Simulation summary

## rhombohedral Zr35Ti36FeAl36 [R-3m]
r2SCAN results
volume of the unit cell (hexagonal axes): 5975 Å³
number of formula units Z: 3

## tetragonal Sc3NiCu2 [P4/mmm]
PBEsol results
unit cell volume (Z = 1): 96.46 Å³

## trigonal Ni7Al2 [P-3m1]
PBEsol results
unit cell volume: 98.09 Å³
number of atoms in the cell: 9

## hexagonal NbS (niobium monosulfide) [P-6m2]
TM results
cell volume: 30.72 Å³
number of atoms in the cell: 2

## hexagonal HfNi2Ge [P63/mmc]
PBEsol results
unit cell volume: 110.7 Å³
number of atoms in the cell: 8

## Cd3ZnO4 [P-43m]
r2SCAN results
cell volume: 120.2 Å³
number of atoms in the cell: 8

## cubic CoMn [Pm-3m]
TPSS results
conventional cell volume (Z = 1): 22.60 Å³

## Cu2ZnSnS4 [I-4]
MACE-MPA-0 (machine-learned potential) results
cell volume V: 326.3 Å³
number of atoms in the cell: 16

## monoclinic PtRhTe4 [C2/m]
PBE+D3(BJ) results
cell volume V: 284.6 Å³
number of formula units Z: 2

## Heusler TiRu2Al [Fm-3m]
r2SCAN results
conventional cell volume (Z = 4): 221.7 Å³
volume per atom: 13.86 Å³

## hawleyite (cadmium sulfide)
PBE results
cell volume V: 208.2 Å³
number of formula units Z: 4

## cinnabar mercury telluride
PBEsol results
unit cell volume (Z = 3): 179.0 Å³